Calculated properties

Crystal, Symmetry, Case, Theory, γ [mJ/(mol K²)]
orthorhombic AlFe2Zr, Immm, -, PBEsol+DMFT, 25.024
trigonal Co2SiZn2, P-3m1, -, PBEsol+DMFT, 6.800
monoclinic MoSe8Ti2Zr, P2/m, -, PBEsol+DMFT, 21.56
tetragonal Fe6N2NiPt, P4/mmm, P4/mmm order with 67% unlike pairs, PBEsol+DMFT, 200.5